D022 TiAl$_3$; EAM (force field) (remark: doubtful: it relaxed to a cell whose proportions differ from the given one's by over 8%); volume of the conventional unit cell: 136.6 Å³; number of atoms in the cell: 8
trigonal Cd2 Cl1 P1 (space group P3m1, trigonal); PBEsol; volume of the conventional unit cell: 109.0 Å³; number of formula units Z: 1
monoclinic Na2 Se3 Sn1 (space group P2$_1$/c, monoclinic); HSE06; volume of the conventional unit cell (24 atoms): 696.2 Å³
cubic Ta (space group Im$\bar{3}$m, cubic); optB88-vdW; volume of the conventional unit cell: 36.37 Å³; number of atoms in the cell: 2
trigonal S2 Se4 Ti1 Zr2 (space group P3m1, trigonal); HSE06+D3; volume of the conventional unit cell (9 atoms): 214.8 Å³
CaB2C2 (space group Cmce); r2SCAN+rVV10; volume of the conventional unit cell: 894.4 Å³; number of formula units Z: 16
tetragonal Cu2 Gd2 In1 (space group P4/mbm, tetragonal); r2SCAN; volume of the conventional unit cell (Z = 2): 216.0 Å³
CoTe5 (space group P-3m1); r2SCAN+rVV10; volume of the conventional unit cell (Z = 1): 162.8 Å³; volume per atom: 27.14 Å³
tetragonal Ge2 Os2 Th1 (space group I4/mmm, tetragonal); r2SCAN+rVV10; volume of the conventional unit cell: 182.8 Å³; number of formula units Z: 2
hcp Ti; PBEsol; volume of the conventional unit cell: 33.43 Å³; number of atoms in the cell: 2; volume per atom: 16.72 Å³
RuCu3Al3 (space group R3m); SOGGA; volume of the conventional unit cell (hexagonal axes, Z = 3): 276.8 Å³
La3Ag4Sn2Ge2 (space group C2/m); PBEsol (remark: doubtful: it relaxed to a cell whose proportions differ from the given one's by over 8%); volume of the conventional unit cell: 502.1 Å³; number of atoms in the cell: 22
cubic Cu4 Pd1 Sc1 (space group F$\bar{4}$3m, cubic); HSEsol; volume of the conventional unit cell: 319.2 Å³; number of atoms in the cell: 24
tetragonal H4 Nb1 Ti1 (space group P4/mmm, tetragonal); r2SCAN; volume of the conventional unit cell: 44.94 Å³; number of atoms in the cell: 6
triclinic Al2 Se1 Te3 Zn1 (space group P1, triclinic); SG4; volume of the conventional unit cell (Z = 1): 196.4 Å³
cubic In2 Ni21 P6 (space group Fm$\bar{3}$m, cubic); r2SCAN; volume of the conventional unit cell (Z = 4): 1331 Å³